{"compound": "Ta₃FeB₇", "space_group": "Cmcm", "method": "r2SCAN", "remark": "metallic, and in good metals electrons carry most of the heat", "bulk over shear modulus": 1.45, "longitudinal sound speed [km/s]": 7.26, "transverse sound speed [km/s]": 4.35, "mean sound speed [km/s]": 4.81, "Debye temperature [K]": 690, "minimum lattice thermal conductivity [W/(m K)]": 2.1}
{"compound": "PbCu₂O₂", "space_group": "C2/c", "method": "r2SCAN", "bulk over shear modulus": 2.99, "longitudinal sound speed [km/s]": 3.23, "transverse sound speed [km/s]": 1.55, "mean sound speed [km/s]": 1.75, "Debye temperature [K]": 211, "minimum lattice thermal conductivity [W/(m K)]": 0.58}
{"compound": "La₃BiO₆", "space_group": "R3̄", "method": "r2SCAN", "bulk over shear modulus": 2.94, "longitudinal sound speed [km/s]": 5.13, "transverse sound speed [km/s]": 2.48, "mean sound speed [km/s]": 2.79, "Debye temperature [K]": 316, "minimum lattice thermal conductivity [W/(m K)]": 0.81}
{"compound": "SrPdSn2", "space_group": "R-3m", "method": "r2SCAN", "remark": "metallic, and in good metals electrons carry most of the heat", "bulk over shear modulus": 2.07, "longitudinal sound speed [km/s]": 3.71, "transverse sound speed [km/s]": 2.01, "mean sound speed [km/s]": 2.24, "Debye temperature [K]": 223, "minimum lattice thermal conductivity [W/(m K)]": 0.48}
{"compound": "SrPd₂InGa", "space_group": "P4/nmm", "method": "r2SCAN", "remark": "metallic, and in good metals electrons carry most of the heat", "bulk over shear modulus": 3.79, "longitudinal sound speed [km/s]": 3.84, "transverse sound speed [km/s]": 1.70, "mean sound speed [km/s]": 1.91, "Debye temperature [K]": 205, "minimum lattice thermal conductivity [W/(m K)]": 0.52}
{"compound": "AgBSe2", "space_group": "P21", "method": "r2SCAN+rVV10", "bulk over shear modulus": 1.83, "longitudinal sound speed [km/s]": 2.93, "transverse sound speed [km/s]": 1.65, "mean sound speed [km/s]": 1.83, "Debye temperature [K]": 197, "minimum lattice thermal conductivity [W/(m K)]": 0.45}
{"compound": "KCd₁₃", "space_group": "Fm3̄c", "method": "r2SCAN", "remark": "metallic, and in good metals electrons carry most of the heat", "bulk over shear modulus": 1.64, "longitudinal sound speed [km/s]": 3.46, "transverse sound speed [km/s]": 2.01, "mean sound speed [km/s]": 2.23, "Debye temperature [K]": 231, "minimum lattice thermal conductivity [W/(m K)]": 0.50}
{"compound": "orthorhombic LuMnO₃", "method": "r2SCAN+U", "bulk over shear modulus": 2.35, "longitudinal sound speed [km/s]": 5.83, "transverse sound speed [km/s]": 3.04, "mean sound speed [km/s]": 3.40, "Debye temperature [K]": 455, "minimum lattice thermal conductivity [W/(m K)]": 1.3}
{"compound": "SiAs4Se8", "space_group": "F-43m", "method": "r2SCAN+rVV10", "bulk over shear modulus": 5.13, "longitudinal sound speed [km/s]": 3.24, "transverse sound speed [km/s]": 1.28, "mean sound speed [km/s]": 1.45, "Debye temperature [K]": 147, "minimum lattice thermal conductivity [W/(m K)]": 0.38}
{"compound": "V₆MnNi", "space_group": "Pm3̄", "method": "r2SCAN", "remark": "metallic, and in good metals electrons carry most of the heat", "bulk over shear modulus": 1.77, "longitudinal sound speed [km/s]": 6.79, "transverse sound speed [km/s]": 3.85, "mean sound speed [km/s]": 4.28, "Debye temperature [K]": 547, "minimum lattice thermal conductivity [W/(m K)]": 1.5}
{"compound": "Sc2VTe4", "space_group": "Cm", "method": "r2SCAN+rVV10", "bulk over shear modulus": 1.59, "longitudinal sound speed [km/s]": 4.04, "transverse sound speed [km/s]": 2.36, "mean sound speed [km/s]": 2.62, "Debye temperature [K]": 259, "minimum lattice thermal conductivity [W/(m K)]": 0.54}
{"compound": "LuRhSn", "space_group": "P6̄2m", "method": "r2SCAN", "remark": "metallic, and in good metals electrons carry most of the heat", "bulk over shear modulus": 2.53, "longitudinal sound speed [km/s]": 4.13, "transverse sound speed [km/s]": 2.10, "mean sound speed [km/s]": 2.36, "Debye temperature [K]": 258, "minimum lattice thermal conductivity [W/(m K)]": 0.63}